Computed values

compound	symmetry	method	result
Rb7H5Cl	Cmcm	r2SCAN+rVV10	unit cell volume 1676 Å³; number of formula units Z 4
tetragonal BaAuZnGe₂	No. 119	DFT-r2SCAN	conventional cell volume 221.5 Å³; number of formula units Z 2
Sc3NbPt12	P4/mmm	DFT-r2SCAN	unit cell volume 251.7 Å³; number of atoms in the cell 16; volume per atom 15.73 Å³
BaCaCdPBi	Cmc21	DFT-PBEsol	unit cell volume 592.3 Å³; number of atoms in the cell 20
monoclinic Sr₆Mg₂P	No. 14	DFT-r2SCAN	unit-cell volume 794.7 Å³; number of atoms in the cell 18
orthorhombic LaMgIn₂	No. 63	DFT-r2SCAN	unit-cell volume 431.8 Å³; number of atoms in the cell 16
orthorhombic Zr₂IrRuNi₂Si₄	No. 21	DFT-r2SCAN	volume of the unit cell (20 atoms) 289.5 Å³; volume per atom 14.48 Å³
orthorhombic V₆SeS₁₁	No. 31	r2SCAN+rVV10	cell volume V 642.6 Å³; number of formula units Z 2